Within r2SCAN+rVV10, PdRe<sub>2</sub>O<sub>8</sub> in P-3 is found to have an E<sub>hull</sub> of 19 meV per atom, a cohesive energy of 5.37 eV per atom, a ρ<sub>calc</sub> of 5.73 g/cm^3 and a DFT+SOC formation energy of -1.427 eV per atom. Within r²SCAN, Ag<sub>2</sub>TaV<sub>2</sub>S<sub>6</sub> in P-1 is found to have an elastic constant C<sub>24</sub> of 4.9 GPa, an elastic constant C<sub>25</sub> of -1.6 GPa, an elastic constant C<sub>26</sub> of 3.5 GPa, an elastic constant C<sub>34</sub> of 19.0 GPa, an elastic constant C<sub>35</sub> of -3.4 GPa and an elastic constant C<sub>36</sub> of 3.1 GPa. amorphous Si56La30Mg8K6 oxide was studied in r2SCAN+rVV10 (remark: a learned potential made the glass; this method failed its lab check; its conductivities tend to be low), where its thermal conductivity (Allen-Feldman, 100 K) equals 0.351 W m-1 K-1, its thermal conductivity (Allen-Feldman, 150 K) equals 0.461 W m-1 K-1, its thermal conductivity (Allen-Feldman, 200 K) equals 0.536 W m-1 K-1, its thermal conductivity (Allen-Feldman, 250 K) equals 0.589 W m-1 K-1, its thermal conductivity (Allen-Feldman, 400 K) equals 0.683 W m-1 K-1 and its thermal conductivity (Allen-Feldman, 500 K) equals 0.716 W m-1 K-1. MnAgF5 in P-1, No. 2 was studied in r2SCAN+U, where its ρ<sub>calc</sub> equals 4.43 g/cm^3. Ga2TeSe2 in Cc was studied in r2SCAN+rVV10, where its ΔE<sub>f</sub> equals -0.56 eV per atom. A V<sub>S</sub>[0] center in Y<sub>4</sub>PtSe<sub>2</sub>S in P2/m (32-atom cell, chemical potentials of the pure elements) was studied in vdW-DF2 (remark: doubtful: it includes the strain energy of another functional's geometry), where its defect formation energy equals 4.65 eV. Within r2SCAN+rVV10, ReOBr4 in I4/m is found to have a (ρλ)_max (worst transport axis) of 135 ×10⁻¹⁶ Ω m² and a spin polarization of the current of 100 %. Within r²SCAN, the (110) surface of AuSb in Fm-3m (8.0 Å film) is found to have a surface energy of 0.62 J m⁻². Within r2SCAN+rVV10, Cs2ZnPH in P21/m is found to have a calculated energy band gap of 1.75 eV. LaPSe4 in P21/m was studied in r2SCAN+rVV10 shifted to the HSE06 gap, where its calculated onset energy in excess of the band gap E<sub>g</sub> equals 0.48 eV, its E<sub>onset</sub> (direct absorption, α = 10/μm) equals 3.09 eV, its α<sub>direct</sub> at λ = 589 nm equals 0.00 per μm and its ideal solar cell efficiency for a 0.5 μm thick absorber with direct absorption only equals 12.1 %. Within HSE06 + spin-orbit coupling, holes in langasite-type Ba<sub>3</sub>Ga<sub>2</sub>Ge<sub>4</sub>O<sub>14</sub> (remark: The holes are so heavy that they may hop rather than move in bands, which the calculation assumes) is found to have a thermopower S with 1e+18 carriers/cm³ at 600 K of 807 μV/K, a thermopower S with 1e+19 carriers/cm³ at 600 K of 608 μV/K, a thermopower S with 1e+20 carriers/cm³ at 600 K of 410 μV/K and a thermopower S with 1e+21 carriers/cm³ at 600 K of 214 μV/K. Within optB86b-vdW, TlAuSe in Cmcm is found to have a ΔE<sub>f</sub> of -0.19 eV per atom.